First-principles data

We ran DFT (r2SCAN) on PtGeSe [Pca2₁] (T/K = 600) and found that its frequency ω at which the normalized cumulative κ_L reaches 50% is 58 cm⁻¹ and its frequency ω at which the normalized cumulative κ_L reaches 90% is 109 cm⁻¹.
We ran r2SCAN+U on CrNbO₄ [C2/m] (T/K = 300) and found that its frequency ω at which the normalized cumulative κ_L reaches 50% is 79 cm⁻¹ and its frequency ω at which the normalized cumulative κ_L reaches 90% is 252 cm⁻¹.
When AuScO₂ [R3̄m] (T/K = 600) is calculated with DFT (r2SCAN), the frequency ω at which the normalized cumulative κ_L reaches 50% is 92 cm⁻¹ and the frequency ω at which the normalized cumulative κ_L reaches 90% is 282 cm⁻¹.
We ran r2SCAN+U on NiMnCr₂O₆ [R3] (T/K = 300) and found that its frequency ω at which the normalized cumulative κ_L reaches 50% is 92 cm⁻¹ and its frequency ω at which the normalized cumulative κ_L reaches 90% is 195 cm⁻¹.
We ran r2SCAN+U on MgFeF₅ [P2₁/c] (T/K = 300) and found that its frequency ω at which the normalized cumulative κ_L reaches 50% is 58 cm⁻¹ and its frequency ω at which the normalized cumulative κ_L reaches 90% is 279 cm⁻¹.
When Na₂Zn₂Si₂O₇ [Ama2] (T/K = 600) is calculated with DFT (r2SCAN), the frequency ω at which the normalized cumulative κ_L reaches 50% is 57 cm⁻¹ and the frequency ω at which the normalized cumulative κ_L reaches 90% is 141 cm⁻¹.
We ran DFT (r2SCAN) on SrZr(BO3)2 [R-3] (at 300 K) and found that its frequency ω at which the normalized cumulative κ_L reaches 50% is 63 cm⁻¹ and its frequency ω at which the normalized cumulative κ_L reaches 90% is 177 cm⁻¹.
When SrSb₂O₄ [C2/m] (T/K = 300) is calculated with r2SCAN+rVV10, the frequency ω at which the normalized cumulative κ_L reaches 50% is 46 cm⁻¹ and the frequency ω at which the normalized cumulative κ_L reaches 90% is 324 cm⁻¹.
When rocksalt ScSe (T/K = 600) is calculated with DFT (r2SCAN), the frequency ω at which the normalized cumulative κ_L reaches 50% is 83 cm⁻¹ and the frequency ω at which the normalized cumulative κ_L reaches 90% is 194 cm⁻¹.
We ran DFT (r2SCAN) on LiErP₄O₁₂ [C2/c] (T/K = 600) and found that its frequency ω at which the normalized cumulative κ_L reaches 50% is 57 cm⁻¹ and its frequency ω at which the normalized cumulative κ_L reaches 90% is 574 cm⁻¹.
When Li2BeSiS4 [I-4] (at 600 K) is calculated with DFT (r2SCAN), the frequency ω at which the normalized cumulative κ_L reaches 50% is 74 cm⁻¹ and the frequency ω at which the normalized cumulative κ_L reaches 90% is 178 cm⁻¹.
We ran r2SCAN+U on CrSnAsO₆ [P4₂nm] (T/K = 600) and found that its frequency ω at which the normalized cumulative κ_L reaches 50% is 93 cm⁻¹ and its frequency ω at which the normalized cumulative κ_L reaches 90% is 229 cm⁻¹.
When fayalite (Fe₂SiO₄) (T/K = 300) is calculated with r2SCAN+U, the frequency ω at which the normalized cumulative κ_L reaches 50% is 75 cm⁻¹ and the frequency ω at which the normalized cumulative κ_L reaches 90% is 214 cm⁻¹.
When Rb₂BiMoO₄(PO₄) [Ibca] (T/K = 300) is calculated with DFT (r2SCAN), the frequency ω at which the normalized cumulative κ_L reaches 50% is 62 cm⁻¹.
When LiSr₄Si₄N₈F [P4nc] (T/K = 300) is calculated with DFT (r2SCAN), the frequency ω at which the normalized cumulative κ_L reaches 50% is 62 cm⁻¹ and the frequency ω at which the normalized cumulative κ_L reaches 90% is 346 cm⁻¹.
When Ba₃Nb₂MoO₉ [P3̄m1] (T/K = 600) is calculated with r2SCAN+U, the frequency ω at which the normalized cumulative κ_L reaches 50% is 73 cm⁻¹ and the frequency ω at which the normalized cumulative κ_L reaches 90% is 261 cm⁻¹.